Simulation summary

crystal	space group	system	method	remark	result
V2B3	Cmcm	+2% biaxial strain in the (001) plane	MACE-MPA-0 (machine-learned potential)	-	E_strain 14.56 meV/atom; direction-averaged in-plane stress σip (positive for tension) 13.35 GPa
Hf2Ti2MoIr3	I-4m2	-0.5% (001) biaxial strain	PET-MAD-S 1.6 (machine-learned potential)	-	E_strain 0.751 meV/atom; direction-averaged in-plane stress σip (positive for tension) -1.467 GPa
Ba2BiNbO6	C2/m	+1.6% strain along the [001] axis, no transverse cell relaxation	r²SCAN	-	E_strain 2.881 meV/atom; uniaxial tensile stress (negative in compression) 3.607 GPa
ordered Cd0.75Zn0.25O	P-43m	-1% (110) biaxial strain	r2SCAN+D3(BJ)-ATM	-	E_strain 1.102 meV/atom; direction-averaged in-plane stress σip (positive for tension) -1.157 GPa
InSb	Pmna	+3% strain along the [001] axis, no transverse cell relaxation	HSE06	doubtful	E_strain 8.352 meV/atom
Sr2SnO4	Cmce	-1% (100) biaxial strain	rigid-ion Morse (force field)	doubtful	E_strain 2.050 meV/atom; direction-averaged in-plane stress σip (positive for tension) -2.247 GPa
MgMoN2	P63/mmc	-4.5% biaxial strain in the (10-10) plane	rSCAN	-	E_strain 81.95 meV/atom; direction-averaged in-plane stress σip (positive for tension) -32.62 GPa
AgGaSe2O8	C2/m	+3.6% uniaxial strain along [001]	PBEsol	-	E_strain 1.163 meV/atom; uniaxial tensile stress (negative in compression) 1.048 GPa
Sn2ZrSe6	R-3	under biaxial strain of -3.6% in the (0001) plane, other dimensions fixed	r2SCAN+D3(BJ)	-	E_strain 29.41 meV/atom; direction-averaged in-plane stress σip (positive for tension) -5.364 GPa
SrLaAuSTe2	Cmcm	under biaxial strain of +1.6% in the (001) plane, other dimensions fixed	r²SCAN	-	E_strain 4.764 meV/atom; direction-averaged in-plane stress σip (positive for tension) 1.552 GPa
Ga3PAs2	P3m1	+1.5% strain along the [0001] axis, no transverse cell relaxation	MS2	-	E_strain 2.474 meV/atom; uniaxial tensile stress (negative in compression) 2.339 GPa
stannite Cu2CdSnS4	I-42m	-0.5% uniaxial strain along [100]	MS0	-	E_strain 0.139 meV/atom; uniaxial tensile stress (negative in compression) -0.239 GPa
SnSi2	I4_1/amd	under biaxial strain of +1.6% in the (110) plane, other dimensions fixed	AM05	-	E_strain 5.976 meV/atom; direction-averaged in-plane stress σip (positive for tension) 2.389 GPa
Ga2Se2Te	I4_1md	ε_[001] = +0.5%, uniaxial	AM05	-	E_strain 0.039 meV/atom; uniaxial tensile stress (negative in compression) 0.179 GPa
Na4Y2ScInS8	C2/m	+3% biaxial strain in the (100) plane	PET-OMat-S+D3(BJ) (machine-learned potential)	-	E_strain 12.57 meV/atom; direction-averaged in-plane stress σip (positive for tension) 2.949 GPa
SiGeO4	Cc	+1.6% biaxial strain in the (001) plane, other dimensions held	PET-OMat-S (machine-learned potential)	-	E_strain 2.024 meV/atom; direction-averaged in-plane stress σip (positive for tension) 1.227 GPa